HfTiSSe3 in P3m1, trigonal; rev-vdW-DF2; cell volume V: 270.1 Å³; number of formula units Z: 2; volume per atom: 22.51 Å³
Ti3Cu4Al2 in P63/mcm, hexagonal; DFT-r2SCAN; cell volume V (Z = 4): 511.6 Å³
NaCl-type yttrium bismuthide; DFT-r2SCAN; cell volume V: 252.7 Å³; number of formula units Z: 4
Sr2MnTe2F2 in P-4m2, tetragonal; DFT-r2SCAN; cell volume V (Z = 1): 172.2 Å³; volume per atom: 24.60 Å³
Ge3Pb5C5Sn3 in P3m1; rev-vdW-DF2; cell volume V: 356.7 Å³; number of atoms in the cell: 16
CuNbBr3Cl3 in R3, rhombohedral; r2SCAN+D4; cell volume V (hexagonal axes, 24 atoms): 664.6 Å³
SnGe5 in I-4m2, tetragonal; DFT-r2SCAN; cell volume V: 297.2 Å³; number of formula units Z: 2
Pd5Au in Cmmm, orthorhombic; EAM (force field); cell volume V (Z = 2): 181.1 Å³
BaYO3 in Imma, orthorhombic; DFT-PBE; cell volume V: 341.6 Å³; number of formula units Z: 4
HgGaTe2 in P-6m2, hexagonal; PBE+D3(BJ); cell volume V: 266.9 Å³; number of atoms in the cell: 8; volume per atom: 33.36 Å³
AgBiTe2 (silver bismuth telluride) in P4/mmm, tetragonal; MS0; cell volume V (4 atoms): 115.6 Å³
Ta4AsP3 in Cm; DFT-PBE; cell volume V: 261.0 Å³; number of formula units Z: 2
ordered Mg1.5Zn0.5Rh in Cmmm, orthorhombic; DFT-r2SCAN; cell volume V (12 atoms): 183.7 Å³
orthorhombic osmium diboride in Pmmn, orthorhombic; DFT-r2SCAN; cell volume V: 54.88 Å³; number of formula units Z: 2
ThCr2Si2-type SmCo2P2; DFT-r2SCAN; cell volume V (10 atoms): 142.6 Å³
NaCaSiTe3 in C2/m, monoclinic; DFT-r2SCAN; cell volume V (Z = 4): 789.6 Å³; volume per atom: 32.90 Å³
N2S3O in Cc, monoclinic; r2SCAN+rVV10; cell volume V: 434.2 Å³; number of formula units Z: 4; volume per atom: 18.09 Å³
ordered Ga0.4Al0.6Sb in C2, monoclinic; DFT-PBEsol; cell volume V (20 atoms): 578.5 Å³
VSb4 in C2/c; HISS (remark: doubtful: it relaxed to a cell whose proportions differ from the given one's by over 8%); cell volume V: 586.3 Å³; number of atoms in the cell: 20; volume per atom: 29.31 Å³
MnNbGaC in P-6m2, hexagonal; DFT-r2SCAN; cell volume V (Z = 2): 106.1 Å³; volume per atom: 13.26 Å³
V2RuB2 in P4/mbm, tetragonal; DFT-r2SCAN; cell volume V (Z = 2): 99.40 Å³
Ca3Sn2O7 in Cmc21, orthorhombic; r2SCAN+rVV10; cell volume V: 620.2 Å³; number of formula units Z: 4
cubic rubidium hexabromostannate; optB88-vdW; cell volume V: 1211 Å³; number of atoms in the cell: 36
RaMgAsH in P3m1, trigonal; SCAN+rVV10; cell volume V (Z = 1): 94.37 Å³
CoPtPdAg in Pmmm, orthorhombic; DFT-PBE; cell volume V: 60.34 Å³; number of formula units Z: 1
GaAlN2 in R-3m; DFT-PBEsol; cell volume V (hexagonal axes): 212.3 Å³; number of formula units Z: 6; volume per atom: 8.847 Å³
ordered Mg0.2Cd0.8Te in R3m, rhombohedral; SG4; cell volume V (hexagonal axes): 1021 Å³; number of atoms in the cell: 30
Ba2Mn3Sb2O2 in I4/mmm, tetragonal; DFT-PBEsol; cell volume V: 348.7 Å³; number of atoms in the cell: 18; volume per atom: 19.37 Å³
rutile germanium dioxide in P42/mnm, tetragonal; DFT-r2SCAN; cell volume V (6 atoms): 55.83 Å³
Hf5Se4 in I4/m, tetragonal; r2SCAN+SOC; cell volume V (18 atoms): 380.6 Å³
Hf4MoC3N2 in R-3m, rhombohedral; DFT-r2SCAN; cell volume V (hexagonal axes): 350.7 Å³; number of formula units Z: 3; volume per atom: 11.69 Å³
MgZn2Se3 in P-3m1, trigonal; MACE-MPA-0 (machine-learned potential); cell volume V (Z = 2): 237.2 Å³